First-principles data

DFT-r2SCAN predicts that Ho2AuZn16 in R3m, #160 (remark: 4f moments left out) has a total spin moment per formula unit of 0.00 μB. DFT-r2SCAN predicts that cesium tetrahydroaluminate in I41/amd, #141 has a magnetic moment per formula unit of 0.00 μB. MS2 gives TaCo in Pm-3m, #221 (remark: not the ground state) a net magnetisation per formula unit of 1.81 Bohr magnetons. DFT (LDA) gives Sc2Co3In in P63/mmc, #194 (remark: doubtful) a magnetic moment of 1.04 μB per formula unit. r2SCAN+U gives Ga4V2O9 in P-3c1, #165 a total spin moment of 0.00 μB per formula unit. r2SCAN+rVV10 gives PbAc4Te3 in I4/mmm, #139 a net moment per formula unit of 0.00 μB. r2SCAN+rVV10 gives CuBe3S4 in R3m, #160 a magnetic moment of 0.00 μB/formula unit. r2SCAN+rVV10 predicts that CsPd5SnS2 in P4/mmm, #123 has a net magnetic moment of 0.00 μB per formula unit. r2SCAN+rVV10 predicts that PdGeSe in Pca21 has a total magnetic moment of 0.00 μB per formula unit. DFT-r2SCAN predicts that Y2GaAs in Pmmn, #59 has a magnetic moment per formula unit of 0.23 μB. vdW-DF-C09 predicts that Pt3Ni2In in P4/mmm, #123 (remark: another spin order may be lower) has a total magnetic moment of 1.24 μB per formula unit. DFT (LDA) predicts that wurtzite AlN in P63mc has a magnetic moment of 0.00 μB/formula unit. DFT (LDA) gives Fe3Mn in R-3m, #166 (remark: another spin order may be lower) a magnetic moment per formula unit of 6.44 μB. DFT-PBE predicts that Ru3NiGeSi2 in Pnma, #62 has a total magnetic moment of 0.00 μB per formula unit. DFT (LDA) gives manganese bismuthide in P63/mmc, #194 a total spin moment of 3.22 μB/formula unit. DFT-HSE06 predicts that PbZnO2 in Cmcm, #63 has a net magnetic moment of 0.00 μB per formula unit. r2SCAN+U predicts that Li2Mn3GaO8 in C2/m, #12 has a magnetic moment of 0.00 μB per formula unit. DFT-HSE06 predicts that Sr2CeO4 in Pbam has a total magnetic moment per formula unit of 0.00 μB. DFT-r2SCAN gives GdAlSiO in R-3m, #166 a magnetic moment of 0.00 μB per formula unit. r2SCAN+rVV10 gives LaRuGe in P4/nmm, #129 a magnetic moment of 0.00 μB/formula unit. DFT-r2SCAN gives TiPd6Ge6 in P6/mmm (remark: another spin order may be lower) a magnetic moment per formula unit of 1.32 μB. DFT-r2SCAN gives BaLaBiZnO6 in Pc a total magnetic moment of 0.00 μB/formula unit. DFT-PBE gives Li5GaS4 in P21/m, #11 a magnetic moment per formula unit of 0.00 μB. r2SCAN+rVV10 gives GdHBr in R-3m, #166 a net moment of 0.00 μB/formula unit. r2SCAN+rVV10 gives BiIn3S6 in Pnma, #62 a total spin moment of 0.00 μB per formula unit. DFT-r2SCAN gives HoPt7Si2 in I4/mmm, #139 (remark: 4f moments left out) a magnetic moment per formula unit of 0.00 μB. DFT-r2SCAN predicts that Sr4In in P21/c, #14 (remark: the magnetic order is undecided) has a net magnetic moment of 0.92 μB per formula unit. DFT-r2SCAN gives Mo7MnGe8Si8 in I4mm, #107 a total spin moment of 1.07 μB/formula unit. r2SCAN+U predicts that MgV2O4 in Pbcm, #57 has a net moment per formula unit of 0.00 μB. DFT-r2SCAN predicts that RbCuMgF6 in Imma, #74 has a magnetic moment per formula unit of 0.00 μB. DFT-r2SCAN predicts that Cr2GaAs in P21, #4 (remark: another spin order may be lower) has a net moment per formula unit of 3.58 μB. PBEsol+U gives Cs4CdNi3F12 in R-3m (remark: other calculations of this phase find no net moment) a net magnetic moment of 6.0 μB/formula unit.